Calculated properties

LaMgAu2Al2 [P-3m1] by r2SCAN -> abs(C_Q) for Mg 0.692 MHz, max. NQR freq. (Mg) 0.208 MHz, V_zz(Al) 2.10 ×10²¹ V/m², Al-site field-gradient asymmetry parameter 0.00, abs(C_Q) for Al 7.45 MHz, max. NQR freq. (Al) 2.23 MHz